Calculated properties

formula	space group	theory	remark	result
cubic AcMgNi₄ intermetallic	F4̄3m, no. 216	r²SCAN	-	volume of the unit cell 372.5 Å³; number of formula units Z 4
tetragonal CaNi₂Si₂N	I4/mmm, no. 139	HSE	-	unit cell volume 162.3 Å³; number of formula units Z 2
tetragonal NiAl₄Si (nickel aluminum silicide)	P4/mmm, no. 123	LDA	-	cell volume V (Z = 1) 95.22 Å³
trigonal BaSnWO₆ (barium tin tungsten oxide)	P312, no. 149	PBE0	-	unit-cell volume (9 atoms) 141.6 Å³; volume per atom 15.73 Å³
Heusler Ni₂NbGa	Fm3̄m, no. 225	revTPSS	-	cell volume V 206.6 Å³; number of formula units Z 4
monoclinic In₅N₂PSbAs	Cm, no. 8	GGA-PBEsol	-	unit-cell volume (20 atoms) 451.2 Å³
tetragonal AuGaTe₂ (gold gallium telluride)	I4̄2d, no. 122	r²SCAN+SOC	-	conventional cell volume (16 atoms) 479.5 Å³
orthorhombic Fe₆Pd₅Ni intermetallic	Immm, no. 71	MACE-MPA-0 (machine-learned potential)	-	cell volume V (24 atoms) 327.2 Å³
tetragonal LiMnAu₄Zn₂ intermetallic	P4/mmm, no. 123	r²SCAN	not the ground state	conventional cell volume (Z = 1) 124.9 Å³
AgCd2GaS4	Pmn21	r²SCAN	-	unit cell volume (Z = 2) 375.8 Å³
cubic Zr₆InZn intermetallic	Pm3̄, no. 200	rev-vdW-DF2	-	volume of the conventional unit cell 169.6 Å³; number of formula units Z 1
tetragonal Zr₂Ti₃VC₆ (zirconium titanium vanadium carbide)	P4/mmm, no. 123	GGA-PBEsol	-	unit cell volume 128.9 Å³; number of atoms in the cell 12; volume per atom 10.74 Å³
monoclinic CaScAuTe₃ (calcium scandium gold telluride)	P2₁/m, no. 11	PET-MAD-S 1.6 (machine-learned potential)	-	unit-cell volume 335.7 Å³; number of atoms in the cell 12
trigonal InGa₅P₃As₃	P3m1, no. 156	GFN1-xTB (tight binding)	-	conventional cell volume 281.6 Å³; number of atoms in the cell 12
tetragonal Ti₃BeGe₄Sb₂	P4/nmm, no. 129	r²SCAN	-	cell volume 337.6 Å³; number of formula units Z 2
CaNiO3	Pnma	r²SCAN	-	volume of the unit cell 220.0 Å³; number of formula units Z 4
rhombohedral InAlPAs	R3m, no. 160	revPBE+D3	-	volume of the unit cell (hexagonal axes, 12 atoms) 291.3 Å³
tetragonal Rb₂ZrCl₄Br₂	I4/m, no. 87	PET-OMat-S+D3(BJ) (machine-learned potential)	-	conventional cell volume 556.9 Å³; number of formula units Z 2
Sr3BeN2O	P4/mmm	r²SCANh	-	cell volume V 119.8 Å³; number of atoms in the cell 7
triclinic ErPSe₄	P1̄, no. 2	r²SCAN	-	cell volume V (Z = 2) 339.0 Å³
trigonal TiMnAs₂ (titanium manganese arsenide)	P3̄m1, no. 164	r²SCAN	-	volume of the unit cell 69.76 Å³; number of formula units Z 1
tetragonal Ti₂Ni intermetallic	I4/mmm, no. 139	PET-OMAD-S (machine-learned potential)	-	cell volume V (Z = 2) 84.47 Å³; volume per atom 14.08 Å³
NaMnB2O5	P1	r²SCAN+U	-	conventional cell volume 95.49 Å³; number of formula units Z 1; volume per atom 10.61 Å³
cubic LiRhAl₂ intermetallic	Fm3̄m, no. 225	GGA-PBEsol	-	cell volume (Z = 4) 213.9 Å³